Calculated properties

r2SCAN+U, at the ground state's structure run on CaAl2Se4 (Cccm) finished: estimated depth of the Ce³⁺ 5d level below the conduction band edge = 1.53 eV